| Compound | Symmetry | System | Theory | Remark | Result |
|---|---|---|---|---|---|
| PbPt5Si | P4/mmm, tetragonal | electrons as charge carriers | HSE06 + SOC | - | maximum PF/τ at 300 K 0.11 ×10¹⁰ W/(m K² s); maximum PF/τ at 600 K 0.87 ×10¹⁰ W/(m K² s); maximum PF/τ at 900 K 2.8 ×10¹⁰ W/(m K² s) |
| AgCl8Li2Tc | C2/m, monoclinic | - | HSE06 | - | theoretical lowest direct bandgap 1.37 eV |
| amorphous As41Ge22S37 | - | - | r²SCAN+rVV10 | a learned potential made the glass | specific mass 3.78 g cm⁻³ |
| AlCo4Mn2Sn | R-3m, rhombohedral | lattice fixed to that of Mn2Co4AlGe | HSE06 | - | density of states N(E) averaged over approximately E_F ± 0.2 eV 0.439 states/eV per atom; spin polarization near the Fermi level -46.43 %; largest atomic spin magnetic moment 3.852 Bohr magnetons |
| Ba2O6SnTi | Fm-3m, cubic | titanium on the tin site | r²SCAN with HSE06 band edges | further charges may be stable | number of unpaired spins in charge state +2 0.00; number of unpaired spins in charge state 0 0.00; number of unpaired spins in charge state -1 1; number of unpaired spins in charge state -2 2 |
| crystalline W3ZrC4/a-ZrO2 interface, with 4.5 O/nm² at the interface | - | - | r2SCAN | a learned potential made the glass; this method failed its lab check | effective work function (EWF) 3.976 eV |
| Ba2S6ScTa | R-3m, rhombohedral | - | r2SCAN | - | shortest Ta–S distance 2.41 Å; shortest Sc–S distance 2.48 Å; shortest Ba–S distance 3.47 Å |
| BaGa2As2 | P21/c | self-trapped hole | r²SCAN+rVV10 | no self-trapped carrier was found | self-trapping energy 0.00 eV |